DFT results

At the PET-MAD-S 1.6 (machine-learned potential) level, KAuCl2 (P63/mmc) shows a cell volume of 294.3 Å³ and a number of formula units Z of 2.